TlGa3I4 [Cmmm, no. 65]
functional: r²SCAN+rVV10
energy above hull: 126 meV/atom
cohesive energy: 2.53 eV/atom
density: 5.27 g/cm³
formation energy with spin-orbit coupling: -0.342 eV/atom

Zr2PS2 [R-3m, no. 166]
functional: r²SCAN+rVV10
shear modulus: 31.6 GPa
Young's modulus: 78.8 GPa
Poisson ratio: 0.25
density: 4.40 g/cm³
hydrostatic bulk modulus: 44.2 GPa
universal anisotropy index: 3.4

Ca4Nb2O9 [P21/c, no. 14], V_O center, Wyckoff 4e, x = 0.48, y = 0.21, z = 0.22
functional: DD-RSH-CAM
remark: further charges may be stable
transition level above valence band (+2/+1): 4.80 eV
transition level below conduction band (+2/+1): 1.45 eV
transition level above valence band (+1/0): 5.25 eV
transition level below conduction band (+1/0): 1.01 eV

MoSn2S6 [P-31m]
functional: r²SCAN+rVV10
lattice constant a: 6.339 Å
lattice constant c: 5.654 Å
density: 4.436 g/cm³
mean distance to the nearest neighbour: 2.459 Å

NaSr2IO6 [P21/c]
functional: r2SCAN
bulk over shear modulus: 1.72
longitudinal sound speed: 5.27 km/s
transverse sound speed: 3.02 km/s
mean sound speed: 3.35 km/s
Debye temperature: 418 K
minimum lattice thermal conductivity: 1.1 W/(m K)

UBN [Cmcm]
functional: r2SCAN
bulk modulus: 191 GPa

La2ZnO4 [Cmce]
functional: r²SCANh
net moment: 0.0 μB per atom

MgTi2Pd3 [P4/mmm]
functional: r2SCAN
resistivity times mean free path, ρλ (along c): 8.713 10⁻¹⁶ Ω m²

SrMo3(BO3)4 [P1, no. 1]
functional: r²SCAN+U
calculated least direct gap: 1.05 eV

Ti5Ir6Ga [Immm]
functional: r2SCAN
net moment: 0.0 μB per atom

Na2PbNpI8 [P2/m, no. 10]
functional: r²SCAN+U
mean Bader basin volume (Na): 10.7 Å³
mean Bader basin volume (Pb): 27.6 Å³
mean Bader basin volume (Np): 21.5 Å³
mean Bader basin volume (I): 54.8 Å³

NpOCl [R-3m, no. 166]
functional: r²SCAN+rVV10
field gradient Vzz (O): 0.75 ×10²¹ V/m²
field gradient's asymmetry (O): 0.61
quadrupole coupling size (O): 0.462 MHz
highest NQR line (O): 0.130 MHz
field gradient Vzz (Cl): 1.04 ×10²¹ V/m²
field gradient's asymmetry (Cl): 0.29

LaYPtGa [Amm2, no. 38]
functional: r2SCAN
energy of formation: -0.9 eV per atom

t-ZrO2(001)/HfO2(010) [Pbca] heterojunction
functional: r²SCAN+rVV10 with HSE06 band edges
valence offset (film less substrate): -0.21 eV
conduction offset (film less substrate): -0.53 eV

Nb3SeO8 [C2/m]
functional: rVV10
energy of formation: -2.0 eV per atom

chalcostibite-type copper antimony diselenide(102), Se termination above 2 Cu, from the bulk band edges
functional: HSE06
surface electron affinity: 4.0 eV
observed: CuSbSe2 (Pnma): surface electron affinity = 3.84 eV (hydrazine solution-processed film, from valence band edge plus gap)

arsenopyrite-type RuSbS, electrons as charge carriers
functional: r²SCAN+SOC
remark: The undoped crystal's own electrons and holes change the coefficient by 10 μV/K or more up to 10¹⁹ per cm³ at 900 K, and the second set's often at heavier doping and lower temperature too. Those values hang on the gap, and on giving electrons and holes the same relaxation time. r2SCAN usually makes a gap too narrow. HSE06 gives these bands a gap of 1.49 eV
Seebeck coefficient at 900 K (doping 1e+18 per cm³): -228 μV/K
Seebeck coefficient at 900 K (doping 1e+19 per cm³): -592 μV/K
Seebeck coefficient at 900 K (doping 1e+20 per cm³): -418 μV/K
Seebeck coefficient at 900 K (doping 1e+21 per cm³): -230 μV/K

Ba3MgRu2O9 [P63/mmc], (10-10) surface, ending in half a plane of Ba2Mg2 over O, from the bulk band edges
functional: r2SCAN
surface electron affinity: 2.3 eV

AuAlTe2 [Ibam, no. 72]
functional: r²SCAN+rVV10
density: 6.80 g/cm³
energy above competing phases: 7 meV/atom
cohesive energy: 3.48 eV/atom

RhTe6I3 [R-3c, no. 167], calculated at 300 K
functional: r²SCAN+rVV10
frequency below which heat is carried in 100 nm grains (50%): 38 cm-1
frequency below which heat is carried in 100 nm grains (90%): 128 cm-1

UCl4F [I4/m]
functional: r²SCAN+rVV10
field gradient Vzz (Cl): 5.26 ×10²¹ V/m²
field gradient's asymmetry (Cl): 0.46
quadrupole coupling size (Cl): 10.4 MHz
highest NQR line (Cl): 5.37 MHz
field gradient Vzz (F): 6.66 ×10²¹ V/m²
field gradient's asymmetry (F): 0.00

Hf3Ru2Zn [P4/mmm]
functional: r2SCAN
interband ε2 (0.5 eV): 45
interband ε2 (0.75 eV): 35
interband ε2 (1 eV): 30
interband ε2 (1.25 eV): 26
interband ε2 (1.5 eV): 31
interband ε2 (2 eV): 25

ZrMn3Pt12 [P4/mmm, no. 123]
functional: r2SCAN
resistivity times mean free path along worst axis: 16.6 ×10⁻¹⁶ Ω m²
spin polarisation of current: 9 %

ScPaS4 [C2/m]
functional: r²SCAN+rVV10 shifted to the HSE06 gap
refractive index at 589 nm (nearly perpendicular to the bc plane): 2.40
refractive index at 589 nm (along b): 2.82
refractive index at 589 nm (at 4° from c): 2.91